formula, symmetry, theory, result
monoclinic lithium iron(III) phosphate, "P2₁/c, monoclinic", r²SCAN+U, electron mass (along b) 49 m_e
monoclinic Br₄CsInK₂, "P2/m, monoclinic", r²SCAN+rVV10, electron mass (along b) 0.50 m_e; electron mass (at 5° from c) 0.68 m_e; electron mass (at 5° from the normal to the bc plane) 1.2 m_e
monoclinic NdO₆Sr₂Ta, "P2₁/c, monoclinic", r2SCAN, electron mass (along b) 0.71 m_e; electron mass (at 11° from [10−1]) 0.88 m_e; electron mass (at 24° from [101]) 0.92 m_e
CsRuH2F8, C2/m, r2SCAN, electron mass (along a) 31 m_e
triclinic Bi₂GaMnO₆, "P1, triclinic", r²SCAN+U, electron mass (at 24° from [110]) 1.0 m_e; electron mass (at 22° from [1−10]) 1.2 m_e; electron mass (at 8° from the normal to the ab plane) 3.2 m_e
SrAgCdF6, C2, r2SCAN, electron mass (at 8° from [101]) 8.4 m_e; electron mass (along b) 25 m_e
HSO3F, P212121, r²SCAN+rVV10, electron mass (along c) 0.59 m_e; electron mass (along a) 0.61 m_e; electron mass (along b) 0.68 m_e
BiHgO2Br, P21/m, r²SCAN+rVV10, electron mass (at 4° from the normal to the bc plane) 0.44 m_e; electron mass (along b) 1.1 m_e; electron mass (at 4° from c) 1.2 m_e
monoclinic manganese(IV) carbonate, "P2₁/c, monoclinic", r²SCAN+U, electron mass (at 10° from the normal to the ab plane) 1.7 m_e; electron mass (along b) 4.2 m_e; electron mass (at 10° from a) 11 m_e
triclinic HgO₃V, "P1̄, triclinic", r²SCAN+rVV10, electron mass (at 4° from [01−1]) 0.84 m_e; electron mass (at 26° from the normal to the ac plane) 3.8 m_e; electron mass (at 4° from the normal to the bc plane) 9.6 m_e
BiZnIn2O6, R3, r2SCAN, electron mass (in the ab plane) 1.9 m_e; electron mass (along c) 0.93 m_e
monoclinic AgF₄Sc, "P2₁/c, monoclinic", r2SCAN, electron mass (along b) 0.63 m_e; electron mass (at 13° from [101]) 0.64 m_e; electron mass (at 16° from [10−1]) 0.69 m_e